rhombohedral PdAc₂As₂ [R3m] by r²SCAN → cell volume (hexagonal axes, 15 atoms) 416.7 Å³, volume per atom 27.78 Å³
triclinic Na₂Cu₂Si₄O₁₁·2H₂O [P-1] by r²SCAN → volume of the unit cell 271.2 Å³, number of formula units Z 1, volume per atom 10.85 Å³
rhombohedral HfMgAs₂ [R-3m] by r2SCAN+SOC → unit cell volume (hexagonal axes, 12 atoms) 246.1 Å³
hexagonal Cu₄PtSr [P-6m2] by r²SCAN → conventional cell volume (Z = 1) 97.41 Å³
CoPtNi2Ag4 [I4mm] by r²SCAN → unit cell volume (Z = 2) 234.2 Å³
tetragonal TaVO₄ [I4₁md] by GGA-PBEsol → volume of the conventional unit cell (24 atoms) 262.3 Å³
triclinic MgLa₂GeO₆ [P-1] by r²SCAN → cell volume V (Z = 4) 473.6 Å³
MgMoRh2 [Cmmm] by HSE → unit cell volume 115.7 Å³, number of atoms in the cell 8
monoclinic Cu₇InO₄ [C2/m] by MACE-MPA-0 (machine-learned potential) → unit cell volume 346.5 Å³, number of formula units Z 2, volume per atom 14.44 Å³
SrPdCu4 [P-6m2] by HSE → volume of the conventional unit cell (Z = 1) 101.1 Å³, volume per atom 16.84 Å³
Zn2PCl [I-42d] by r2SCAN+rVV10 → cell volume V (Z = 4) 344.2 Å³
gamma-TaNO by r2SCAN-L → volume of the unit cell 325.8 Å³, number of formula units Z 8, volume per atom 13.58 Å³